{"formula": "tetragonal Ba2SrFeO6", "sg": "I4/m, no. 87", "xc": "DFT (PBEsol)", "unit cell volume (Z = 2) [Å³]": 292.3}
{"formula": "2H delafossite CuGaO2", "xc": "DFT (PBE)", "cell volume [Å³]": 91.47, "number of atoms in the cell": 8, "volume per atom [Å³]": 11.43}
{"formula": "rhombohedral Sr3Sc4O9", "sg": "R3, no. 146", "xc": "r2SCAN meta-GGA", "volume of the unit cell (hexagonal axes, Z = 3) [Å³]": 657.6}
{"formula": "monoclinic SnGe5", "sg": "P21/m, no. 11", "xc": "DFT (PBEsol)", "conventional cell volume (Z = 2) [Å³]": 296.2, "volume per atom [Å³]": 24.69}
{"formula": "tetragonal PdAuSi4", "sg": "P4/mmm, no. 123", "xc": "MS-B86bl", "unit cell volume (Z = 1) [Å³]": 102.0}
{"formula": "IrCoPb2", "sg": "P4/mmm", "xc": "WC", "volume of the conventional unit cell (Z = 1) [Å³]": 72.71}
{"formula": "tetragonal Li4RhO4", "sg": "I4/m, no. 87", "xc": "DFT (PBEsol)", "unit-cell volume (18 atoms) [Å³]": 185.0}
{"formula": "TiPtS2Se2", "sg": "P2/m", "xc": "rVV10", "cell volume (Z = 1) [Å³]": 128.1}
{"formula": "InZrN2", "sg": "Imma", "xc": "DFT (PBEsol)", "volume of the unit cell (Z = 8) [Å³]": 396.1}
{"formula": "tetragonal CaHfAu2Sn4", "sg": "P4/mmm, no. 123", "xc": "PET-OMAD-S (machine-learned potential)", "unit cell volume (8 atoms) [Å³]": 172.8, "volume per atom [Å³]": 21.60}
{"formula": "trigonal GaAl2BAs4", "sg": "P3m1, no. 156", "xc": "HSE06 hybrid DFT", "unit cell volume (8 atoms) [Å³]": 164.7}
{"formula": "PdNiSn2", "sg": "Pmc21", "xc": "DFT (PBEsol)", "cell volume V (Z = 2) [Å³]": 141.5, "volume per atom [Å³]": 17.69}